Computed values

r²SCAN+rVV10 gives the cubic RbAu(110)/trigonal SiO2(01-11) interface a shortest interfacial contact distance of 2.31 Å. MS0 gives Fr2CuCl5 [P4/mmm] (remark: doubtful: the k-mesh, or the interpolation on it, may be too coarse) a max. atomic spin moment m_s of 0.609 μB. r²SCAN+U predicts that CuMgO2 [Cmmm] has an electric field gradient V_zz at Mg of -1.47 ×10²¹ V/m², a magnesium electric field gradient (EFG) asymmetry parameter of 0.34, an unsigned quadrupole coupling constant (QCC) of Mg of 7.07 MHz and a highest zero-field quadrupole resonance frequency of the Mg nuclei of 2.08 MHz. r²SCAN shifted to the HSE06 gap gives KMgPO4·H2O [Pmn21] a long-wavelength limit of the optical refractive index n_∞ of 1.56, an optical dielectric constant of 2.42, a refractive index at 589 nm of 1.57, a long-wavelength birefringence of 0.017, a Δn(589 nm) of 0.017 and a ν_d of 85. r2SCAN meta-GGA predicts that V5B2As [I4/mcm] has a heat of formation of -0.78 eV per atom. PET-OMat-S (machine-learned potential) gives PtCuAl [Imm2] an average volume per atom of 13.8 Å³ per atom. Measurements on Sn4SI6 (monoclinic) find a density of 5.366 g/cm³ (X-ray density). r²SCAN+rVV10 gives Sn4SI6 [C2/m] a hull distance of 4 meV/atom, an atomization energy per atom of 2.86 eV per atom, a density of 5.34 g/cm3 and a DFT+SOC formation energy of -0.506 eV per atom. r2SCAN meta-GGA gives Zr5In2Ge2 [Cmce] a Zr 4d PDOS at E_F (states/eV/Zr atom) of 0.80, an In 5s PDOS at E_F (states/eV/In atom) of 0.029, an In 5p PDOS at E_F (states/eV/In atom) of 0.23, a Ge 4s PDOS at E_F (states/eV/Ge atom) of 0.011 and a Ge 4p PDOS at E_F (states/eV/Ge atom) of 0.051. HSE06 hybrid DFT gives ordered Hf3Ge0.5Si0.5 [Pm-3] an average volume per atom of 19.9 Å³ per atom. r2SCAN meta-GGA gives Ta2W2Ru [C2/m] an average volume per atom of 16.2 Å³ per atom. r²SCAN+rVV10 gives AgBi2SbS6 [R3] a hull distance of 69 meV/atom, an atomization energy per atom of 3.22 eV per atom, a density of 5.77 g/cm3 and a DFT+SOC formation energy of -0.196 eV per atom. r2SCAN meta-GGA gives Pr3Ni4Ge4 [Immm] a Re ε_r at 633 nm wavelength of -2.0 and a dielectric loss factor ε″ at 633 nm wavelength of 13. r2SCAN meta-GGA predicts that orthorhombic calcium hydride has a net magnetization of 0.00 Bohr magnetons per atom. r²SCAN+rVV10 gives GaSeCl [Pmn21] an average volume per atom of 25.6 Å³ per atom. r2SCAN meta-GGA gives Sr3SbBO3 [P63/mmc] (at 300 K) a frequency below which phonons contribute 50% of κ_L of 56 1/cm and a frequency below which phonons contribute 90% of κ_L of 143 1/cm. SevenNet-0 (machine-learned potential) predicts that Ga4Al3P3Sb4 [R3m] (+0.8% biaxial strain in the (0001) plane) has an average volume per atom of 26.0 Å³ per atom. vdW-DF gives Zn2AlO4 [I4/mmm] a density of states N(E) averaged over approximately E_F ± 0.2 eV of 0.715 states/eV per atom. HSE06 hybrid DFT gives interstitial Li in ferroelectric LiNbO3 [R3c] (remark: further charges may be stable) a (+1/0) donor level above the valence band of 4.42 eV and a (+1/0) donor level below the conduction band of 0.70 eV. DD-RSH-CAM gives a vacancy on the Cl sublattice in NbSe2Cl2 [P-1] (site 2i at 0.42 0.85 0.22) a (+1/0) donor level above the valence band of 1.41 eV, a (+1/0) donor level below the conduction band of 0.98 eV, a (0/−1) acceptor level above the valence band of 1.44 eV and a (0/−1) acceptor level below the conduction band of 0.94 eV. r²SCAN+rVV10 gives Tl3Np2VSe6 [C2/m] a site-resolved magnetic moment (Np) of 3.52 μB and a site-resolved magnetic moment (V) of 2.38 μB. r2SCAN meta-GGA gives HfSF [P213] an average volume per atom of 16.4 Å³ per atom. r2SCAN meta-GGA predicts that Y4CuAg2Zn [R-3m] has an occupation n_3d per Zn atom of 9.9 and an E_F-referenced center of mass of the occupied Zn 3d partial DOS of -7.20 eV. r²SCAN+rVV10 gives the rhombohedral AgScO2(01-12)/cubic ZnS(110) interface an ideal work of separation (W_sep) of 0.60 J m-2, a shortest interfacial contact distance of 2.04 Å and an interface dipole potential step ΔV of -0.94 eV. r²SCAN+rVV10 gives ordered K3AuI0.5Cl1.5 [C2/m] a hull distance of 59 meV/atom, an atomization energy per atom of 3.00 eV per atom, a density of 3.51 g/cm3 and a DFT+SOC formation energy of -1.432 eV per atom. In the lab, Fe0.5Ni0.5 (alloy, Fm-3m) shows a saturation moment per atom of 1.56 μB (single crystal, 300 K, disordered, volume magnetization). r2SCAN meta-GGA gives L10 NiFe [P4/mmm] a net magnetization of 1.76 Bohr magnetons per atom. r²SCAN with HSE06 band edges gives an Al dopant on a Si site in yttrium orthosilicate [P21/c] (remark: further charges may be stable) a (0/−1) acceptor level above the valence band of 1.26 eV and a (0/−1) acceptor level below the conduction band of 5.26 eV. vdW-DF3-opt2 predicts that SrAs [Immm] (remark: without LO-TO splitting) has a highest Γ-point phonon frequency of 239 1/cm. r2SCAN meta-GGA predicts that Rb2AgNp3O12 [R-3m] has a hull distance of 53 meV/atom, an atomization energy per atom of 5.25 eV per atom, a density of 6.19 g/cm3 and a DFT+SOC formation energy of -2.441 eV per atom. r2SCAN meta-GGA gives Mg3Au [P63/mmc] (remark: has imaginary modes) a most imaginary phonon frequency of -78 1/cm and an ω_max of 325 1/cm. r²SCAN+rVV10 gives amorphous Si33S67 (remark: a learned potential made the glass) a density of 1.76 g/cm3. r2SCAN meta-GGA predicts that K3Sr2PaO6 [C2/m] has a heat of formation of -2.83 eV per atom. HSE06 hybrid DFT gives Cs2RbHgF5 [Immm] a calculated minimum direct band gap of 4.66 eV, a calculated band gap in the presence of spin-orbit coupling of 4.14 eV and a calculated SOC-corrected minimum direct gap of 4.57 eV.